| crystal | space group | method | result |
|---|---|---|---|
| In4As3Sb | P3m1 | GGA-PBEsol | unit cell volume 238.1 Å³; number of formula units Z 1 |
| LaTe₂S | Cmcm | rVV10 | cell volume V 477.3 Å³; number of formula units Z 4 |
| NiCuGa2 | I-4m2 | PET-OMat-S (machine-learned potential) | unit-cell volume 104.5 Å³; number of atoms in the cell 8 |
| ordered WSe₀.₅Te₁.₅ | P2₁/m | vdW-DF2 | unit-cell volume (12 atoms) 344.9 Å³ |
| FeB4 | Pnnm | GGA-PBE | volume of the conventional unit cell 71.70 Å³; number of formula units Z 2 |
| SnGeP2 | I-42d | PET-OMAD-S (machine-learned potential) | volume of the unit cell 352.4 Å³; number of formula units Z 4; volume per atom 22.02 Å³ |
| YBiCl₆ | P4/mmm | r2SCAN meta-GGA | conventional cell volume (Z = 1) 303.3 Å³ |
| LiYbO2 | R-3m | HSEsol | unit cell volume (hexagonal axes) 133.9 Å³; number of atoms in the cell 12 |